DFT results

With r2SCAN, we obtain for Ta2V3Al (R-3m) a permittivity at 633 nm (ε1) of -0.95 and a permittivity at 633 nm (ε2) of 27. Calculations on ZnZrIrNi (F4̄3m) (constrained to the MgZrIrNi lattice) with PBEsol yield a lowest optical phonon at the zone centre (negative if imaginary) of 117.4 cm⁻¹. Calculations on Ra2Zn4AsP3 (Amm2) with r2SCAN yield a volume of 23 Å³/atom. Calculations on Y₃Mg₃Cu₂Ga (P6̄2m) with r2SCAN yield a nearest neighbours (Mg–Ga) of 2.75 Å, a nearest neighbours (Mg–Cu) of 2.86 Å and a nearest neighbours (Y–Cu) of 3.03 Å. With r2SCAN, we obtain for Co2Al5 (R-3m) (no spin) (remark: doubtful: it includes the strain energy of another functional's geometry) an energy relative to the ferromagnetic start of 89.53 meV per Co atom. Calculations on chalcopyrite-type BeSiP₂ with r2SCAN yield a shear modulus of 76.4 GPa, a Young's modulus of 183 GPa, a Poisson ratio of 0.20, a density of 2.46 g/cm³, a hydrostatic bulk modulus of 99.8 GPa and a universal anisotropy index of 0.27. With WC, we obtain for BaFeSbO₆ (P312) (ferromagnetically ordered) a theoretical band gap of 0.6 eV. With r2SCAN+rVV10, we obtain for C₁₂H₂₀N₂O₂ (C2/c) a shear modulus of 5.8 GPa, a Young's modulus of 14.7 GPa, a Poisson ratio of 0.28, a density of 1.33 g/cm³, a hydrostatic bulk modulus of 11.0 GPa and a universal anisotropy index of 0.50.